{"compound": "Ca2NiRhSn4", "space_group": "Amm2", "method": "r2SCAN", "single-crystal elastic constant C44 [GPa]": 34.2, "single-crystal elastic constant C55 [GPa]": 34.8, "single-crystal elastic constant C66 [GPa]": 63.4}
{"compound": "gamma-GeTe", "space_group": "Pnma", "method": "r²SCAN+rVV10", "single-crystal elastic constant C44 [GPa]": 54.4, "single-crystal elastic constant C55 [GPa]": 20.9, "single-crystal elastic constant C66 [GPa]": 22.5}
{"compound": "Hf6ZnAs2", "space_group": "P-62m", "method": "r2SCAN", "single-crystal elastic constant C11 [GPa]": 249, "single-crystal elastic constant C12 [GPa]": 92.9, "single-crystal elastic constant C13 [GPa]": 91.7, "single-crystal elastic constant C33 [GPa]": 200, "single-crystal elastic constant C44 [GPa]": 95.6}
{"compound": "(NH4)2(N2H6)(SO4)2", "space_group": "P-1", "method": "r²SCAN+rVV10", "single-crystal elastic constant C11 [GPa]": 67.2, "single-crystal elastic constant C12 [GPa]": 16.2, "single-crystal elastic constant C13 [GPa]": 22.0, "single-crystal elastic constant C22 [GPa]": 59.6, "single-crystal elastic constant C23 [GPa]": 19.8, "single-crystal elastic constant C33 [GPa]": 34.7}
{"compound": "monoclinic Hf2Ni7", "space_group": "C2/m", "method": "r2SCAN", "single-crystal elastic constant C11 [GPa]": 345, "single-crystal elastic constant C12 [GPa]": 162, "single-crystal elastic constant C13 [GPa]": 120, "single-crystal elastic constant C22 [GPa]": 333, "single-crystal elastic constant C23 [GPa]": 131, "single-crystal elastic constant C33 [GPa]": 363}
{"compound": "monoclinic Mg5Pd2Ga5", "space_group": "C2/m", "method": "r2SCAN", "single-crystal elastic constant C44 [GPa]": 38.3, "single-crystal elastic constant C55 [GPa]": 38.8, "single-crystal elastic constant C66 [GPa]": 36.3, "single-crystal elastic constant C15 [GPa]": 5.6, "single-crystal elastic constant C25 [GPa]": 6.8, "single-crystal elastic constant C35 [GPa]": 24.7}
{"compound": "cubic perovskite TlMnCl3", "space_group": "Pm-3m", "method": "r²SCAN+U+rVV10", "single-crystal elastic constant C11 [GPa]": 74.3, "single-crystal elastic constant C12 [GPa]": 25.0, "single-crystal elastic constant C44 [GPa]": 18.0}
{"compound": "monoclinic Cu2ZrSe2S", "space_group": "C2/m", "method": "r2SCAN", "single-crystal elastic constant C11 [GPa]": 111, "single-crystal elastic constant C12 [GPa]": 39.1, "single-crystal elastic constant C13 [GPa]": 39.0, "single-crystal elastic constant C22 [GPa]": 119, "single-crystal elastic constant C23 [GPa]": 37.5, "single-crystal elastic constant C33 [GPa]": 69.5}
{"compound": "tetragonal MgRuIn4", "space_group": "I4/mcm", "method": "r2SCAN", "single-crystal elastic constant C11 [GPa]": 84.5, "single-crystal elastic constant C12 [GPa]": 74.4, "single-crystal elastic constant C13 [GPa]": 58.1, "single-crystal elastic constant C33 [GPa]": 99.8, "single-crystal elastic constant C44 [GPa]": 22.8, "single-crystal elastic constant C66 [GPa]": 17.5}
{"compound": "cubic BaZrO3", "method": "r2SCAN", "single-crystal elastic constant C11 [GPa]": 319, "single-crystal elastic constant C12 [GPa]": 85.6, "single-crystal elastic constant C44 [GPa]": 91.0}
{"compound": "C13H12AgN3O3", "space_group": "P-1", "method": "r²SCAN+rVV10", "single-crystal elastic constant C24 [GPa]": 10.5, "single-crystal elastic constant C25 [GPa]": -3.8, "single-crystal elastic constant C26 [GPa]": -2.6, "single-crystal elastic constant C34 [GPa]": 19.0, "single-crystal elastic constant C35 [GPa]": -10.0, "single-crystal elastic constant C36 [GPa]": -5.3}
{"compound": "triclinic C10H11NO3S", "space_group": "P-1", "method": "r²SCAN+rVV10", "single-crystal elastic constant C11 [GPa]": 18.1, "single-crystal elastic constant C12 [GPa]": 7.1, "single-crystal elastic constant C13 [GPa]": 8.5, "single-crystal elastic constant C22 [GPa]": 33.5, "single-crystal elastic constant C23 [GPa]": 8.0, "single-crystal elastic constant C33 [GPa]": 31.3}
{"compound": "monoclinic Nb2O2(Se2O5)(SeO3)2", "space_group": "Pc", "method": "r2SCAN", "single-crystal elastic constant C46 [GPa]": -5.8}
{"compound": "monoclinic MnGa2S4", "method": "r2SCAN", "single-crystal elastic constant C44 [GPa]": 31.5, "single-crystal elastic constant C55 [GPa]": 20.6, "single-crystal elastic constant C66 [GPa]": 27.8, "single-crystal elastic constant C15 [GPa]": -0.1, "single-crystal elastic constant C25 [GPa]": -10.6, "single-crystal elastic constant C35 [GPa]": -11.2}
{"compound": "monoclinic Y6SnP2Se3", "space_group": "C2/m", "method": "r2SCAN", "single-crystal elastic constant C11 [GPa]": 167, "single-crystal elastic constant C12 [GPa]": 29.0, "single-crystal elastic constant C13 [GPa]": 31.4, "single-crystal elastic constant C22 [GPa]": 134, "single-crystal elastic constant C23 [GPa]": 65.9, "single-crystal elastic constant C33 [GPa]": 133}
{"compound": "rhombohedral Ta2AlC", "space_group": "R3m", "method": "r2SCAN", "single-crystal elastic constant C11 [GPa]": 364, "single-crystal elastic constant C12 [GPa]": 134, "single-crystal elastic constant C13 [GPa]": 129, "single-crystal elastic constant C33 [GPa]": 353, "single-crystal elastic constant C44 [GPa]": 152, "single-crystal elastic constant C14 [GPa]": -27.6}
{"compound": "rhombohedral TiTe2", "space_group": "R-3m", "method": "r²SCAN+rVV10", "single-crystal elastic constant C11 [GPa]": 76.1, "single-crystal elastic constant C12 [GPa]": 19.8, "single-crystal elastic constant C13 [GPa]": 11.2, "single-crystal elastic constant C33 [GPa]": 35.0, "single-crystal elastic constant C44 [GPa]": 6.4, "single-crystal elastic constant C14 [GPa]": -0.3}
{"compound": "BaSr3Co4O12", "space_group": "P1", "method": "r²SCAN+U", "single-crystal elastic constant C45 [GPa]": 0.1, "single-crystal elastic constant C46 [GPa]": -1.0, "single-crystal elastic constant C56 [GPa]": 0.6}
{"compound": "rhombohedral SrCu4As2", "space_group": "R-3m", "method": "r2SCAN", "remark": "elastically unstable", "single-crystal elastic constant C11 [GPa]": 165, "single-crystal elastic constant C12 [GPa]": 68.5, "single-crystal elastic constant C13 [GPa]": 43.2, "single-crystal elastic constant C33 [GPa]": 140, "single-crystal elastic constant C44 [GPa]": 13.0, "single-crystal elastic constant C14 [GPa]": 28.3}
{"compound": "wurtzite-stannite Cu2MgSiS4", "method": "r2SCAN", "single-crystal elastic constant C44 [GPa]": 26.9, "single-crystal elastic constant C55 [GPa]": 27.7, "single-crystal elastic constant C66 [GPa]": 29.7}
{"compound": "monoclinic MgAu2Zn2Ga2", "space_group": "C2/m", "method": "r2SCAN", "single-crystal elastic constant C11 [GPa]": 159, "single-crystal elastic constant C12 [GPa]": 110, "single-crystal elastic constant C13 [GPa]": 51.1, "single-crystal elastic constant C22 [GPa]": 161, "single-crystal elastic constant C23 [GPa]": 49.5, "single-crystal elastic constant C33 [GPa]": 104}
{"compound": "Ba2AgAl3", "space_group": "Cm", "method": "r2SCAN", "single-crystal elastic constant C44 [GPa]": 6.2, "single-crystal elastic constant C55 [GPa]": 19.8, "single-crystal elastic constant C66 [GPa]": 27.6, "single-crystal elastic constant C15 [GPa]": -9.1, "single-crystal elastic constant C25 [GPa]": 6.6, "single-crystal elastic constant C35 [GPa]": 0.7}
{"compound": "YZnGe", "space_group": "P63/mmc", "method": "r2SCAN", "single-crystal elastic constant C11 [GPa]": 185, "single-crystal elastic constant C12 [GPa]": 52.3, "single-crystal elastic constant C13 [GPa]": 49.8, "single-crystal elastic constant C33 [GPa]": 114, "single-crystal elastic constant C44 [GPa]": 69.6}
{"compound": "orthorhombic LiH2F3", "space_group": "Pnma", "method": "r²SCAN+rVV10", "single-crystal elastic constant C11 [GPa]": 90.5, "single-crystal elastic constant C12 [GPa]": 16.5, "single-crystal elastic constant C13 [GPa]": 14.7, "single-crystal elastic constant C22 [GPa]": 64.6, "single-crystal elastic constant C23 [GPa]": 18.4, "single-crystal elastic constant C33 [GPa]": 79.3}